Computed values

crystal & space group & theory & spin magnetization [T] \\
\hline
Cr$_5$Rh & P4/mmm, tetragonal & r2SCAN+SOC & 0.47 \\